DFT results

At the DFT (r2SCAN) level, In2Te in P-3m1, trigonal shows a shear modulus of 16 GPa and an E-modulus of 41 GPa.

According to r²SCAN+rVV10 and r²SCAN, HoTlTe2 in R-3m, rhombohedral has a frequency of the most intense IR-active phonon of 106 cm-1, an integrated intensity of the strongest infrared absorption band of 502 km/mol, a total IR intensity of 752 km/mol and a highest infrared-active longitudinal optical mode frequency of 161 cm-1.

At the hybrid DFT (HSE06) level, Rb2KAgO2 in Pnnm shows a calculated direct band gap of 3.11 eV and a bandgap calculated with spin–orbit coupling (SOC) of 2.98 eV.

At the DFT (r2SCAN) level, Zr4InC3 in P63/mmc shows an average Bader charge of Zr of 1.81 e, an average Bader charge of In of -0.96 e and an average Bader charge of C of -2.10 e.